{"formula": "monoclinic CaSmMgNbO6", "sg": "Pc, no. 7", "xc": "DFT-r2SCAN", "unit cell volume [Å³]": 239.8, "number of atoms in the cell": 20, "volume per atom [Å³]": 11.99}
{"formula": "cubic intermetallic SrAl2Y", "sg": "Fm-3m, no. 225", "xc": "DFT (LDA)", "unit cell volume (Z = 4) [Å³]": 396.0, "volume per atom [Å³]": 24.75}
{"formula": "rhombohedral Zr2CO", "sg": "R-3m, no. 166", "xc": "MACE-MPA-0 (machine-learned potential)", "unit cell volume (hexagonal axes, Z = 3) [Å³]": 152.5}
{"formula": "tetragonal GeSn3O4", "sg": "P4mm, no. 99", "xc": "rVV10", "unit cell volume [Å³]": 142.1, "number of formula units Z": 1, "volume per atom [Å³]": 17.77}
{"formula": "413 MAX phase AlTi4N3", "xc": "DFT-r2SCAN", "unit cell volume [Å³]": 180.0, "number of formula units Z": 2, "volume per atom [Å³]": 11.25}
{"formula": "rhombohedral InRhO3 (indium rhodium oxide)", "sg": "R-3, no. 148", "xc": "DFT-r2SCAN", "unit cell volume (hexagonal axes) [Å³]": 350.7, "number of atoms in the cell": 30}
{"formula": "Cu2POF5", "sg": "Imm2", "xc": "SevenNet-0 (machine-learned potential)", "unit cell volume (Z = 2) [Å³]": 272.5}
{"formula": "Mn5B2Ga", "sg": "I4/mcm", "xc": "SevenNet-0 (machine-learned potential)", "unit cell volume (32 atoms) [Å³]": 336.2}